Simulation summary

DFT (r2SCAN) predicts that orthorhombic SrPd3Si5 [Pmmn] has a volume of the conventional unit cell (18 atoms) of 311.9 Å³.
DFT (r2SCAN) predicts that monoclinic Si39C41 [C2] has a volume of the conventional unit cell (160 atoms) of 1634 Å³ and a volume per atom of 10.21 Å³.
DFT (r2SCAN) gives orthorhombic Al5In3 [Amm2] (remark: doubtful: it relaxed to a cell whose proportions differ from the given one's by over 8%) a volume of the conventional unit cell of 349.0 Å³ and a number of formula units Z of 2.
DFT (PBE) gives tetragonal PbSnO2S [I4mm] a volume of the conventional unit cell of 180.7 Å³, a number of atoms in the cell of 10 and a volume per atom of 18.07 Å³.
DFT (r2SCAN) gives LaGa3O6 [P63/mmc] a volume of the conventional unit cell (Z = 2) of 303.2 Å³ and a volume per atom of 15.16 Å³.
MACE-MPA-0 (machine-learned potential) gives tetragonal HfNbSi2O8 [I-4m2] a volume of the conventional unit cell (24 atoms) of 263.6 Å³ and a volume per atom of 10.98 Å³.
DFT (r2SCAN) predicts that orthorhombic ZrTiRu2N4 [Pmmm] has a volume of the conventional unit cell of 82.55 Å³, a number of atoms in the cell of 8 and a volume per atom of 10.32 Å³.
r²SCAN+D3(BJ)-ATM predicts that monoclinic Sn2WMo2S10 [Cm] has a volume of the conventional unit cell of 608.3 Å³, a number of atoms in the cell of 30 and a volume per atom of 20.28 Å³.